{"compound": "Cs5AsP4Se12", "space_group": "P42/m", "method": "r²SCAN+rVV10", "electron density of states mass [m_e]": 3.8, "effective density of conduction states at 300 K [per cm³]": 1.8e+20, "distance to the next conduction band [eV]": 0.00, "hole mass [m_e]": 2.0, "hole density of states mass [m_e]": 2.1, "effective density of valence states at 300 K [per cm³]": 7.8e+19}
{"compound": "K2GeF8", "space_group": "C2/m", "method": "r²SCAN", "electron density of states mass [m_e]": 45, "effective density of conduction states at 300 K [per cm³]": 7.5e+21, "distance to the next conduction band [eV]": 3.73, "hole mass [m_e]": 11, "hole density of states mass [m_e]": 12, "effective density of valence states at 300 K [per cm³]": 1.1e+21}
{"compound": "PtGa2Br8", "space_group": "C2/m", "method": "r²SCAN+rVV10", "electron density of states mass [m_e]": 9.6, "effective density of conduction states at 300 K [per cm³]": 7.4e+20, "distance to the next conduction band [eV]": 1.21, "hole mass [m_e]": 6.6, "hole density of states mass [m_e]": 10, "effective density of valence states at 300 K [per cm³]": 8.2e+20}
{"compound": "Na3Tl2NiO6", "space_group": "C2/m", "method": "r²SCAN+U", "electron density of states mass [m_e]": 7.2, "effective density of conduction states at 300 K [per cm³]": 4.9e+20, "distance to the next conduction band of its spin [eV]": 0.96, "hole mass [m_e]": 4.5, "hole density of states mass [m_e]": 3.9, "effective density of valence states at 300 K [per cm³]": 1.9e+20}
{"compound": "monoclinic KLuW2O8", "method": "r²SCAN", "electron density of states mass [m_e]": 6.2, "effective density of conduction states at 300 K [per cm³]": 3.8e+20, "distance to the next conduction band [eV]": 0.14, "hole mass [m_e]": 6.3, "hole density of states mass [m_e]": 12, "effective density of valence states at 300 K [per cm³]": 1.1e+21}
{"compound": "AgCuZrS3", "space_group": "Pnma", "method": "r²SCAN", "electron density of states mass [m_e]": 2.7, "effective density of conduction states at 300 K [per cm³]": 1.1e+20, "distance to the next conduction band [eV]": 0.00, "hole mass [m_e]": 0.75, "hole density of states mass [m_e]": 1.8, "effective density of valence states at 300 K [per cm³]": 6.3e+19}
{"compound": "K2Np3SnS8", "space_group": "R3m", "method": "r²SCAN+rVV10", "electron density of states mass [m_e]": 12, "effective density of conduction states at 300 K [per cm³]": 1e+21, "distance to the next conduction band of its spin [eV]": 0.03, "hole mass [m_e]": 7.1, "hole density of states mass [m_e]": 5.1, "effective density of valence states at 300 K [per cm³]": 2.9e+20}
{"compound": "AcCl3", "space_group": "P63/m", "method": "r²SCAN+rVV10", "electron density of states mass [m_e]": 0.85, "effective density of conduction states at 300 K [per cm³]": 2e+19, "distance to the next conduction band [eV]": 0.58, "hole mass [m_e]": 2.7, "hole density of states mass [m_e]": 6.5, "effective density of valence states at 300 K [per cm³]": 4.2e+20}